r²SCAN predicts that NbV3Mo4 in P4/mmm has a niobium 4d occupation number per atom of 4.3, a normalized first moment of the occupied Nb 4d projected density of states about EF of -2.29 eV, a vanadium 3d occupation number per atom of 3.8, a normalized first moment of the occupied V 3d projected density of states about EF of -1.57 eV, a molybdenum 4d occupation number per atom of 5.3 and a normalized first moment of the occupied Mo 4d projected density of states about EF of -2.11 eV.
r²SCAN predicts that orthorhombic MgTiN2 in Pnma (at 300 K) has a phonon thermal conductivity in the a direction inside one 100 nm grain of 7.5 W/m·K, a b-axis lattice thermal conductivity of a single 100 nm grain of 20 W/m·K and a phonon thermal conductivity in the c direction inside one 100 nm grain of 7.2 W/m·K.
HSE12s predicts that the (100) surface of TaW5 in C2/m (19.0 Å film) has a work function φ of 4.08 eV.
r2SCAN+rVV10 predicts that monoclinic Ni(C2H8N2)(C2O4) in C2/m has an electron effective mass parallel to the layers of 2.1 mₑ, a conduction-band density-of-states effective mass of 1.8 mₑ, an effective density of states in the conduction band at room temperature of 6.2e+19 cm⁻³, an energy offset of the next same-spin conduction band of 0.26 eV, a hole effective mass mh* of 7.7 mₑ and an in-plane effective mass of holes of 9.1 mₑ.
HSE06 gives a tetragonal BaZnPF(102) slab in P4/nmm (ZnF-terminated, with Ba beneath, from the bulk band edges) a surface electron affinity of 2.56 eV.
r2SCAN with HSE06 band edges predicts that a Ga-site vacancy (VGa) in hexagonal CuAuGa2O4 in P-6m2 has a trap level Et − Ev (0/1-) of 0.06 eV, a trap depth Ec − Et (0/1-) of 1.43 eV, a trap level Et − Ev (1-/2-) of 0.23 eV, a trap depth Ec − Et (1-/2-) of 1.26 eV, a trap level Et − Ev (2-/3-) of 0.60 eV and a trap depth Ec − Et (2-/3-) of 0.90 eV.
r²SCAN gives monoclinic Ag3Sc3HfS8 in C2/m a stiffness coefficient c11 of 135 GPa, a stiffness coefficient c12 of 37.2 GPa, a stiffness coefficient c13 of 52.1 GPa, a stiffness coefficient c22 of 111 GPa, a stiffness coefficient c23 of 26.7 GPa and a stiffness coefficient c33 of 86.8 GPa.
MS0 gives ScPdCu3Ni in R3m a near-Fermi-level density of states (DOS, window half-width ≈ 0.2 eV) of 0.399 states/eV per atom.
r²SCAN predicts that Sc3HfCu2 in P4/mmm has a plasma frequency ωp of 3.23 eV, an RMS Fermi velocity of 3.14 ×10⁵ m/s, a λ × ρ0 of 16.3 ×10⁻¹⁶ Ω m², an ωp,min of 2.30 eV, a largest principal plasma frequency of 3.61 eV and a product of bulk resistivity and mean free path (ρ0λ) along the optimal axis of 13.5 ×10⁻¹⁶ Ω m².
r2SCAN+SOC predicts that Sr6YCr(BO3)6 in R-3 has a spin magnetisation of 0.09 T.
r2SCAN+rVV10 predicts that Sr3YSe4 in Cmmm has an Im ε_inter at ħω = 3 eV of 0.22 and an Im ε_inter at ħω = 5 eV of 5.1.
r2SCAN+rVV10 gives triclinic (NH4)2Cu2P6O18·8H2O in P-1 a conduction-band effective mass at 3° from the a axis of 37 mₑ.